Compound; Space group; System; Functional; Remark; Magnetic-ion character at the poorer band edge in DMFT, set to 0 if gapless or if a wide band determines the gap [%]; Electronic heat capacity coefficient by DMFT [mJ/(mol K²)]; observed
hexagonal Bi3CuTi5; P6_3/mcm, hexagonal; -; PBEsol+DMFT at 600 K with a fixed double counting; -; 0.00; 15.57; -
orthorhombic FeScP; Pnma, orthorhombic; -; PBEsol+DMFT at 600 K with a fixed double counting; -; 0.00; 33.0; -
hexagonal Ni9ZrHf2; P6_3/mmc, hexagonal; double counting: fixed, bands: pbesol, kelvin: 600; PBEsol+DMFT at 600 K with a fixed double counting; -; 0.00; 11; -
orthorhombic Ni2CoB3; Cmcm, orthorhombic; double counting: fixed, bands: r2scan, kelvin: 600; r2SCAN+DMFT at 600 K with a fixed double counting; -; 0.00; 6.6; -
hexagonal Nb4TiSe8; P6_3/mmc, hexagonal; double counting: fixed, bands: pbesol, kelvin: 600; PBEsol+DMFT at 600 K with a fixed double counting; -; 0.00; 17; -
orthorhombic Ni2BaSb4; Fddd, orthorhombic; -; PBEsol+DMFT at 600 K with a fixed double counting; -; 0.00; 10.15; -
DyNiZn; Pnma; double counting: fixed, bands: pbesol, kelvin: 600; PBEsol+DMFT at 600 K with a fixed double counting; 4f levels left out; 0.00; 4.47; -
orthorhombic Ga7Ni2Y2Ge; Amm2, orthorhombic; double counting: fixed, bands: pbesol, kelvin: 600; PBEsol+DMFT at 600 K with a fixed double counting; -; 0.00; 8.3; -
rhombohedral NbTi3C2; R-3m, rhombohedral; -; PBEsol+DMFT at 600 K with a fixed double counting; -; 0.00; 11.46; -
C11b PdTi2; -; -; r2SCAN+DMFT at 600 K with a fixed double counting; -; 0.00; 4.59; -
D022 Al3Ti; -; -; r2SCAN+DMFT at 600 K with a fixed double counting; -; 0.00; 4.08; -
orthorhombic Ni2CoLa8; Pbcm, orthorhombic; double counting: fixed, bands: r2scan, kelvin: 600; r2SCAN+DMFT at 600 K with a fixed double counting; -; 0.00; 23.6; -
tetragonal NiFeBaP2; I-4m2, tetragonal; double counting: fixed, bands: pbesol, kelvin: 600; PBEsol+DMFT at 600 K with a fixed double counting; -; 0.00; 22.5; -
rhombohedral MoTiC2; R-3m, rhombohedral; -; PBEsol+DMFT at 600 K with a fixed double counting; -; 0.00; 3.6; -
orthorhombic Ti3CS; Cmcm, orthorhombic; -; PBEsol+DMFT at 600 K with a fixed double counting; -; 0.00; 6.5; -
cubic In2Nb3C; P4_132, cubic; -; PBEsol+DMFT at 600 K with a fixed double counting; -; 0.00; 4.56; -
hexagonal Ni5Y; P6/mmm, hexagonal; -; PBEsol+DMFT at 600 K with a fixed double counting; -; 0.00; 35.4; Sommerfeld coefficient 36.42 mJ/(mol K²) (Haucke compound, polycrystal, low-temperature calorimetry)
tetragonal Al2Mn2WSi4; I4/mmm, tetragonal; double counting: fixed, bands: pbesol, kelvin: 600; PBEsol+DMFT at 600 K with a fixed double counting; -; 0.00; 9.9; -
V3MnFe2; P4/mmm; double counting: fixed, bands: pbesol, kelvin: 600; PBEsol+DMFT at 600 K with a fixed double counting; -; 0.00; 60.6; -
trigonal Ti3C2N; P-3m1, trigonal; double counting: fixed, bands: pbesol, kelvin: 600; PBEsol+DMFT at 600 K with a fixed double counting; -; 0.00; 3.438; -
tetragonal Co9Ge4B2; I-42m, tetragonal; -; PBEsol+DMFT at 600 K with a fixed double counting; -; 0.00; 56.5; -
Ti2Co3RhIn2; Pn-3m; double counting: fixed, bands: r2scan, kelvin: 600; r2SCAN+DMFT at 600 K with a fixed double counting; -; 0.00; 39.2; -
Hf2Ti3C4; C2/m; -; r2SCAN+DMFT at 600 K with a fixed double counting; -; 0.00; 5.4; -
cubic Zn11Co2; I-43m, cubic; -; PBEsol+DMFT at 600 K with a fixed double counting; -; 0.00; 17.0; -
trigonal AlTaTiC; P-3m1, trigonal; -; PBEsol+DMFT at 600 K with a fixed double counting; -; 0.00; 2.52; -
tetragonal Ni2ScGe3; I4/mmm, tetragonal; -; r2SCAN+DMFT at 600 K with a fixed double counting; -; 0.00; 6.84; -
orthorhombic Rh2NiSr2; Cmce, orthorhombic; double counting: fixed, bands: pbesol, kelvin: 600; PBEsol+DMFT at 600 K with a fixed double counting; -; 0.00; 25.35; -
tetragonal GaNi2Ge3; P-4m2, tetragonal; double counting: fixed, bands: r2scan, kelvin: 600; r2SCAN+DMFT at 600 K with a fixed double counting; -; 0.00; 5.562; -
orthorhombic TiZrSi2; Pmc2_1, orthorhombic; double counting: fixed, bands: r2scan, kelvin: 600; r2SCAN+DMFT at 600 K with a fixed double counting; -; 0.00; 2.668; -
rhombohedral MnTi4; R-3c, rhombohedral; double counting: fixed, bands: r2scan, kelvin: 600; r2SCAN+DMFT at 600 K with a fixed double counting; -; 0.00; 33.5; -
hexagonal Mn6ScSi6; P6/mmm, hexagonal; -; r2SCAN+DMFT at 600 K with a fixed double counting; -; 0.00; 95; -
orthorhombic Al4CoGd; Pmma, orthorhombic; -; r2SCAN+DMFT at 600 K with a fixed double counting; -; 0.00; 4.56; -